diamond cubic Si, complex of a substitutional Sn dopant and a Li interstitial
functional: HSE06
remark: shallow levels aren't counted
only stable charge state: 1 e